## Cu3NbTe3S (R3m), temperature: 300
PET-OMAD results
κph at 300 K along the most thermally conductive direction, from the BTE using a machine learning potential (MLP): 4.82 W/mK
smallest eigenvalue of κ_lat (ML potential, phonon BTE, T = 300 K): 4.45 W/mK
ratio of κL along the most conductive direction to that along the least conductive at 300 K (Boltzmann transport, ML interatomic potential): 1.08
average isotopically pure lattice thermal conductivity at 300 K (BTE, machine-learning potential): 4.67 W/mK
average phonon broadening relative to mode frequency at 300 K from the BTE with a machine-learning force field: 1.4 %
MFP below which phonons contribute 50% of κ_lat at 300 K (ML potential, BTE): 60.1 nm

## MgCl2 (P4_2/mnm), temperature: 300
PET-MAD results
κph at 300 K along the most thermally conductive direction, from the BTE using a machine learning potential (MLP): 4.97 W/mK
smallest eigenvalue of κ_lat (ML potential, phonon BTE, T = 300 K): 3.22 W/mK
ratio of κL along the most conductive direction to that along the least conductive at 300 K (Boltzmann transport, ML interatomic potential): 1.54
average isotopically pure lattice thermal conductivity at 300 K (BTE, machine-learning potential): 3.89 W/mK
average phonon broadening relative to mode frequency at 300 K from the BTE with a machine-learning force field: 3.1 %
MFP below which phonons contribute 50% of κ_lat at 300 K (ML potential, BTE): 7.3 nm